r2SCAN with HSE06 band edges gives As on Al's site in AgAl3As2Se2 (space group P-4m2) (site 1d at 0 0 0.5, in the growth that favours it most) (remark: further charges may be stable) a defect formation energy of the +1 charge state for E_F at the valence band edge of 0.58 eV and a defect formation energy of the 0 charge state for E_F at the valence band edge of 1.48 eV. r2SCAN+rVV10 with HSE06 band edges predicts that Si on Al's site in Ag2Al2Te3Se (space group C2) (in the growth that favours it most) (remark: further charges may be stable) has a defect formation energy of the +1 charge state for E_F at the valence band edge of -0.22 eV, a defect formation energy of the 0 charge state for E_F at the valence band edge of 1.32 eV, a defect formation energy of the -1 charge state for E_F at the valence band edge of 2.78 eV and a defect formation energy of the -2 charge state for E_F at the valence band edge of 5.35 eV. r2SCAN with HSE06 band edges gives Li on Ca's site in SrCaSn (space group Pnma) (in the growth that favours it most) a defect formation energy of the 0 charge state for E_F at the valence band edge of 0.49 eV and a defect formation energy of the -1 charge state for E_F at the valence band edge of 0.50 eV. r2SCAN with HSE06 band edges gives Si on Sc's site in BaSc2Si3O10 (space group P21/m) (in the growth that favours it most) (remark: further charges may be stable) a defect formation energy of the +1 charge state for E_F at the valence band edge of -1.52 eV, a defect formation energy of the 0 charge state for E_F at the valence band edge of 3.29 eV and a defect formation energy of the -1 charge state for E_F at the valence band edge of 7.93 eV.